When LiYbBO3 [P21/c] is calculated with DFT-r2SCAN, the ⟨q_Bader⟩(Li) is 0.89 e, the ⟨q_Bader⟩(Yb) is 1.66 e, the ⟨q_Bader⟩(B) is 2.38 e and the ⟨q_Bader⟩(O) is -1.64 e.
We ran r2SCAN with HSE06 band edges on a substitutional Cl impurity at the O site in orthorhombic scandium tungstate (8d site (0.17, 0.36, 0.2)) and found that its ZPL (h⁺ capture at q = 0) is 4.12 eV, its lattice reorganization energy λ (h⁺ capture, initial q = 0) is 1.30 eV, its ⟨ħω⟩ (h⁺ capture, initial q = 0) is 68 meV, its classical activation energy for non-radiative capture of a hole by the defect with charge 0 is 1.54 eV, its emission peak energy for radiative hole capture in charge state 0 is 2.83 eV and its FWHM at 300 K of the luminescence from hole capture by a centre of charge 0 is 0.75 eV.
We ran DFT-r2SCAN on the (10-1) surface plane of α-copper pyrophosphate [C2/c, No. 15] (outermost layer O, subsurface O (out of CuO), O (out of PO), P (out of PO), Cu (out of CuO) and O, from the bulk band edges) and found that its VBM depth below vacuum is 8.1 eV.
We ran DFT-r2SCAN on rhombohedral Ni3Ga2S2 [R-3m, No. 166] and found that its magnitude of the S quadrupole coupling constant is 3.75 MHz and its highest S NQR frequency is 1.88 MHz.
When orthorhombic potassium vanadyl phosphate [P212121, No. 19] is calculated with r2SCAN+U, the E_f is -2.6 eV atom⁻¹.
We ran DFT-r2SCAN on the (10-11) surface plane of rhombohedral MgHf2Rh4Zn [R-3m, No. 166] (outermost layer Rh, subsurface Hf, Rh and Zn) and found that its workfunction is 3.8 eV.
We ran DFT-r2SCAN on hexagonal hafnium nitride [P63/mmc, No. 194] and found that its hyperbolic window width is 0.35 eV and its average interband dielectric loss factor ε″ over the 800–2500 nm band is 5.4.
When triclinic C9H10N4S2 [P-1, No. 2] is calculated with r2SCAN with spin–orbit coupling, the spin-splitting energy ΔE (VB) is 0.00 meV, the k-linear spin-splitting coefficient of the valence band is 0.00 eV Å, the spin splitting of the conduction band is 0.00 meV and the spin-splitting parameter α of the conduction band is 0.00 eV Å.
We ran DFT-r2SCAN on rhombohedral Zn3GaB6PO12 [R3m, No. 160] and found that its in-plane (ab) electron effective mass is 0.73 mₑ and its electron effective mass along c is 0.45 mₑ.
When triclinic KCu(SO4)2 [P-1, No. 2] is calculated with r2SCAN shifted to the HSE06 gap, the calculated offset of the absorption onset above the band gap is 0.03 eV, the direct absorption edge (α = 10 μm⁻¹) is 2.24 eV, the direct absorption coefficient at 589 nm is 0.00 per μm and the maximum theoretical PV efficiency for a 0.5-micrometer-thick absorber (direct absorption only) is 19.2 %.
When tetragonal AuCu2 [I41/amd, No. 141] is calculated with r2SCAN+rVV10+SOC, the E_f is -0.1 eV atom⁻¹.
When free carriers (electrons) in orthorhombic K2AuP [Cmcm, No. 63] is calculated with r2SCAN with spin–orbit coupling (remark: The undoped crystal's own electrons and holes change the coefficient by 10 μV/K or more up to 10¹⁸ per cm³ at 900 K, and the second set's often at heavier doping and lower temperature too. Those values hang on the gap, and on giving electrons and holes the same relaxation time. r2SCAN usually makes a gap too narrow. HSE06 gives these bands a gap of 1.41 eV), the peak τ-scaled power factor σS²/τ at 300 K is 6.5 ×10¹⁰ W/(m K² s), the peak τ-scaled power factor σS²/τ at 600 K is 17 ×10¹⁰ W/(m K² s) and the peak τ-scaled power factor σS²/τ at 900 K is 29 ×10¹⁰ W/(m K² s).